Calculated properties

Formula, Symmetry, Functional, Fraction of the phonon thermal conductivity carried by interband tunneling at room temperature (r2SCAN BTE) [%], "Lattice thermal conductivity anisotropy ratio κ_max/κ_min at room temperature (BTE, r2SCAN)", Minimum principal component of κ_ph(300 K) from the BTE at the r²SCAN level [W/m·K], Mean phonon Γ/ω at room temperature (r2SCAN BTE) [%], "Average κ_lat (r2SCAN+vdW, 300 K) [W/m·K]"
Tl2Cd5Se8, I-4m2, Boltzmann equation in r2SCAN+rVV10, 4.81, 1.23, 2.14, 2.29, 2.31